Computed values

Within r²SCAN+rVV10, A15 Fe (space group Pm$\bar{3}$n) is found to have a cell volume of 94.94 Å³ and a number of atoms in the cell of 8.

Within PBEsol, tetragonal Al$_{3}$Cu$_{4}$W (space group I4/mmm) is found to have a cell volume of 208.4 Å³, a number of atoms in the cell of 16 and a volume per atom of 13.03 Å³.

Within r2SCAN, ScPt (space group R-3m) is found to have a cell volume (hexagonal axes) of 928.3 Å³ and a number of atoms in the cell of 48.

Within PET-OMAD-S (machine-learned potential), D022 Al$_{3}$Zr is found to have a cell volume (Z = 2) of 138.2 Å³.

orthorhombic Sn$_{3}$PbTe$_{2}$Se$_{2}$ (space group Cmmm) was studied in LDA, where its cell volume equals 457.4 Å³, its number of formula units Z equals 2 and its volume per atom equals 28.59 Å³.

trigonal Mg$_{3}$Hg$_{3}$SSe$_{5}$ (space group P3m1) was studied in PET-MAD-S 1.6 (machine-learned potential), where its cell volume (12 atoms) equals 329.8 Å³ and its volume per atom equals 27.48 Å³.

Within r2SCAN, KCu2VSe4 (space group Ama2) is found to have a cell volume (32 atoms) of 793.9 Å³.

Within PET-OMat-S (machine-learned potential), cubic Co (space group Im$\bar{3}$m) is found to have a cell volume (2 atoms) of 22.02 Å³.

hexagonal SnIn$_{2}$CdO$_{6}$ (space group P$\bar{6}$m2) was studied in MACE-MPA-0 (machine-learned potential), where its cell volume (10 atoms) equals 144.4 Å³.

Within SevenNet-l3i5 (machine-learned potential), trigonal CdPbS$_{2}$ (space group P3m1) is found to have a cell volume (Z = 1) of 123.5 Å³ and a volume per atom of 30.86 Å³.

monoclinic Na$_{2}$H$_{3}$CO$_{4}$F (space group P2$_{1}$/m) was studied in SevenNet-0 (machine-learned potential), where its cell volume equals 228.3 Å³, its number of atoms in the cell equals 22 and its volume per atom equals 10.38 Å³.

Within PBEsol, BaTiN2 (space group I-42d) is found to have a cell volume of 266.9 Å³ and a number of formula units Z of 4.

Within r2SCAN, orthorhombic PdCa$_{4}$ (space group Ibam) is found to have a cell volume of 694.2 Å³ and a number of formula units Z of 4.

Within r²SCANh, monoclinic Lu$_{6}$Sr$_{4}$O$_{13}$ (space group P2$_{1}$/m) is found to have a cell volume of 674.4 Å³, a number of formula units Z of 2 and a volume per atom of 14.66 Å³.

Within TM, orthorhombic Al$_{6}$Pt$_{5}$ (space group Immm) is found to have a cell volume of 327.2 Å³ and a number of formula units Z of 2.

Within MACE-MPA-0 (machine-learned potential), tetragonal Al$_{2}$AgCo (space group P4/mmm) is found to have a cell volume of 55.21 Å³ and a number of atoms in the cell of 4.